According to rev-vdW-DF2, GaInZn2Ag4 (Cmmm, orthorhombic) (remark: doubtful: it includes the strain energy of another functional's geometry) has an energy relative to the composition-weighted average of Ag2ZnIn and Ag2ZnGa in their I4/mmm forms of 4.953 meV atom⁻¹.